First-principles data

When Hf4N3 (space group C2/m) is calculated with r2SCAN meta-GGA, the compression modulus is 232 GPa. We ran r2SCAN meta-GGA on orthorhombic TaNb3W4 (space group Pmmm) and found that its compression modulus is 245 GPa. We ran r2SCAN meta-GGA on VB3 (space group C2/m) and found that its compression modulus is 275 GPa. When HgCd4S5 (space group R3m) is calculated with r2SCAN meta-GGA, the compression modulus is 60 GPa.